First-principles data

1. tetragonal GaRh4Sr2Ge3 [P-4m2]: r2SCAN meta-GGA average partial charge on strontium by Bader partitioning 1.39 e, average partial charge on rhodium by Bader partitioning -0.80 e, average partial charge on gallium by Bader partitioning 0.35 e, average partial charge on germanium by Bader partitioning 0.02 e
2. MgLa3Ru [Pm-3m], +0.5% biaxial strain in the (001) plane: r2SCAN meta-GGA V/N 34.0 Å3/atom
3. tetragonal RuMo8 [I4/mmm]: RPA@r2SCAN formation energy from the elements 0.07 eV/atom
4. Ba3Pb2ThO9 [P-3m1]: HSE06 hybrid DFT computed VBM–CBM gap 1.95 eV